DD-RSH-CAM gives Li_Zn in chalcopyrite ZnSiSb2 an acceptor ionization energy (-/0) of 0.01 eV and a (-/0) charge transition level below the CBM of 1.07 eV. r²SCAN+U predicts that Li4PuO4 [C2/m, No. 12] has an E_above_hull of 105 meV/atom and a calculated density of 5.26 g/cm3. r²SCAN+U and HSE06 gives SrCuCoF6 [C2, No. 5] an elastic stiffness C44 of 37.0 GPa, an elastic stiffness C55 of 37.0 GPa, an elastic stiffness C66 of 13.5 GPa, an elastic stiffness C15 of 11.4 GPa, an elastic stiffness C25 of -14.6 GPa and an elastic stiffness C35 of 3.8 GPa. r²SCAN+rVV10 gives Y6SnSb2 [P-62m, No. 189] a mean Bader atomic volume of yttrium of 20.9 Å3, a mean Bader atomic volume of tin of 43.2 Å3 and a mean Bader atomic volume of antimony of 43.6 Å3.